We ran SevenNet-0 (machine-learned potential) on ScNbO4 (space group Pnc2) and found that its cell volume is 145.7 Å³, its number of formula units Z is 2 and its volume per atom is 12.14 Å³.